DFT results

compound & symmetry & functional & remark & result \\
\hline
intermetallic Mg$_4$AgSn & No. 15 & DFT (r2SCAN) & - & unit cell volume (Z = 4) 530.6 Å³; volume per atom 22.11 Å³ \\
AgGaSnSe$_4$ (silver gallium tin selenide) & No. 82 & DFT (r2SCAN) & - & unit cell volume 385.0 Å³; number of atoms in the cell 14 \\
Sc$_3$CrO$_6$ (scandium chromium oxide) & No. 148 & DFT (r2SCAN) & - & unit cell volume (hexagonal axes) 680.4 Å³; number of atoms in the cell 60 \\
intermetallic ZrMnCoSn & No. 216 & DFT (r2SCAN) & doubtful: the cells may be in different spin or electronic states, so their differences needn't come from the stated change & unit cell volume (Z = 4) 242.1 Å³ \\
Ba$_{10}$N$_5$ClBr$_4$ & No. 166 & DFT (PBEsol) & - & unit cell volume (hexagonal axes) 1707 Å³; number of formula units Z 3 \\
Rb$_4$NaTa$_5$O$_{15}$ (rubidium sodium tantalum oxide) & No. 6 & r2SCANh & - & unit cell volume 648.0 Å³; number of atoms in the cell 50 \\
LiNbO3-type ZnSnO3 & R3c & hybrid DFT (HSE06) & - & unit cell volume (hexagonal axes) 338.3 Å³; number of atoms in the cell 30 \\
Ga$_4$SSe$_5$ & No. 12 & DFT (PBEsol) & - & unit cell volume (20 atoms) 418.8 Å³ \\
Zn5Se3Te2 & Imm2 & SevenNet-0+D3(BJ) (machine-learned potential) & - & unit cell volume 497.0 Å³; number of formula units Z 2 \\
Cs$_5$Ba$_4$Nb$_4$O$_{16}$ (cesium barium niobium oxide) & No. 63 & r2SCAN+rVV10 & - & unit cell volume (116 atoms) 2307 Å³ \\
intermetallic Rh$_3$Sn & No. 139 & DFT (r2SCAN) & - & unit cell volume (Z = 2) 120.8 Å³; volume per atom 15.10 Å³ \\
CuPt3 & P4/mmm & DFT (LDA) & - & unit cell volume 55.26 Å³; number of atoms in the cell 4 \\
intermetallic Al$_4$NbRu$_5$ & No. 83 & CHGNet 0.3.0 (machine-learned potential) & - & unit cell volume 140.5 Å³; number of atoms in the cell 10 \\
intermetallic CoIn$_4$ & No. 229 & DFT (PBEsol) & - & unit cell volume (10 atoms) 219.5 Å³ \\
intermetallic Sc$_2$LiGa & No. 139 & hybrid DFT (HSE06) & - & unit cell volume (Z = 2) 153.2 Å³ \\
LiAgCuTe$_2$ (lithium silver copper telluride) & No. 12 & PET-OMat-S (machine-learned potential) & - & unit cell volume 269.6 Å³; number of formula units Z 2; volume per atom 26.96 Å³ \\
Al3GaN4 & Pm-3m & CHGNet 0.3.0 (machine-learned potential) & - & unit cell volume 70.36 Å³; number of formula units Z 1 \\
KNaZn$_2$P$_2$ (potassium sodium zinc phosphide) & No. 99 & DFT (PBEsol) & - & unit cell volume 123.6 Å³; number of atoms in the cell 6 \\
CaLaNb$_2$O$_3$N$_3$ & No. 6 & hybrid DFT (HSE06) & - & unit cell volume 258.4 Å³; number of atoms in the cell 20; volume per atom 12.92 Å³ \\
Ca3AlN3 & P4/mmm & DFT (r2SCAN) & - & unit cell volume (7 atoms) 113.5 Å³; volume per atom 16.21 Å³ \\
CaZn2As2 & P-3m1 & PET-MAD-S 1.6 (machine-learned potential) & - & unit cell volume (5 atoms) 104.2 Å³; volume per atom 20.84 Å³ \\
YGaAl$_2$N$_4$ (yttrium gallium aluminum nitride) & No. 111 & PET-MAD-S 1.6 (machine-learned potential) & - & unit cell volume 99.30 Å³; number of atoms in the cell 8; volume per atom 12.41 Å³ \\
gamma-CuBr & - & rev-vdW-DF2 & - & unit cell volume (Z = 4) 184.2 Å³ \\
intermetallic Y$_4$CoSn$_8$ & No. 25 & DFT (r2SCAN) & - & unit cell volume 324.6 Å³; number of atoms in the cell 13 \\
Sr$_5$GeP$_2$ & No. 14 & DFT (r2SCAN) & - & unit cell volume (32 atoms) 1033 Å³ \\
Sc$_2$BN$_3$ & No. 186 & BLYP & - & unit cell volume (Z = 2) 149.1 Å³ \\
Nb4Ni & Fmmm & DFT (r2SCAN) & - & unit cell volume 329.2 Å³; number of formula units Z 4 \\
Ga$_5$P$_2$As$_3$ & No. 119 & DFT (PBEsol) & - & unit cell volume 432.0 Å³; number of formula units Z 2 \\
α-CsCl & No. 221 & DFT (PBEsol) & - & unit cell volume (Z = 1) 67.34 Å³ \\
SrAgGe$_3$ (strontium silver germanide) & No. 107 & DFT (r2SCAN) & - & unit cell volume 219.8 Å³; number of atoms in the cell 10 \\
SrFeO2Cl & C2/m & r2SCAN+U & - & unit cell volume (Z = 4) 360.4 Å³ \\
Tb$_3$ThC$_2$ (terbium thorium carbide) & No. 166 & vdW-DF3-opt2 & - & unit cell volume (hexagonal axes) 823.0 Å³; number of formula units Z 6 \\